AM05 gives BaAl4 (I4/mmm) a conventional cell volume of 228.6 Å³ and a number of atoms in the cell of 10.
MACE-MPA-0 (machine-learned potential) predicts that Co3Pt (I4/mmm) has a conventional cell volume (Z = 2) of 98.29 Å³.